Calculated properties

Crystal & Symmetry & Case & Theory & Frequency ω at which the normalized cumulative κ$_L$ reaches 50% [cm⁻¹] & Frequency ω at which the normalized cumulative κ$_L$ reaches 90% [cm⁻¹] \\
\hline
Mg2ZnO3 & P-3m1 & at 300 K & r2SCAN meta-GGA & 118 & 377 \\
rhombohedral Y$_6$PtO$_{12}$ & #148 & at 300 K & r2SCAN meta-GGA & 64 & 153 \\
tetragonal CdBeTe$_2$ & #122 & at 600 K & r2SCAN+rVV10 & 28 & 97 \\
trigonal Ba$_2$(BO$_3$)Br & #164 & at 300 K & r2SCAN meta-GGA & 37 & 102 \\
hexagonal BaGaAsO & #186 & at 600 K & r2SCAN meta-GGA & 55 & 129 \\
orthorhombic Ca$_3$Al$_2$N$_4$ & #52 & at 600 K & r2SCAN meta-GGA & 89 & 486 \\
4H-BaRuO3 & P63/mmc & at 300 K & r2SCAN meta-GGA & 65 & 219 \\
rhombohedral InTe & #160 & at 600 K & r2SCAN+rVV10 & 30 & 57 \\